Simulation summary

## monoclinic Ba2CaP2 (P2_1/c)
r²SCAN+rVV10 results
heat capacity at constant volume (50 K): 49.5 J/(mol K)
heat capacity at constant volume (100 K): 86.0 J/(mol K)
heat capacity at constant volume (200 K): 111.5 J/(mol K)
heat capacity at constant volume (298 K): 118.5 J/(mol K)
heat capacity at constant volume (600 K): 123.0 J/(mol K)
heat capacity at constant volume (1000 K): 124.0 J/(mol K)

## RbScCr2O8 (C2/m)
r²SCAN results
heat capacity at constant volume (50 K): 62 J/(mol K)
heat capacity at constant volume (100 K): 115 J/(mol K)
heat capacity at constant volume (200 K): 182 J/(mol K)
heat capacity at constant volume (298 K): 220 J/(mol K)
heat capacity at constant volume (600 K): 269 J/(mol K)
heat capacity at constant volume (1000 K): 287 J/(mol K)

## ScAlO3 (P21/m)
r²SCAN results
heat capacity at constant volume (50 K): 4.5 J/(mol K)
heat capacity at constant volume (100 K): 23.5 J/(mol K)
heat capacity at constant volume (200 K): 62.5 J/(mol K)
heat capacity at constant volume (298 K): 86.0 J/(mol K)
heat capacity at constant volume (600 K): 112.5 J/(mol K)
heat capacity at constant volume (1000 K): 120.0 J/(mol K)

## La2MnCuAs2O2 (P-4m2)
r²SCAN results
heat capacity at constant volume (50 K): 56.0 J/(mol K)
heat capacity at constant volume (100 K): 115.2 J/(mol K)
heat capacity at constant volume (200 K): 164.8 J/(mol K)
heat capacity at constant volume (298 K): 181.6 J/(mol K)
heat capacity at constant volume (600 K): 194.4 J/(mol K)
heat capacity at constant volume (1000 K): 197.6 J/(mol K)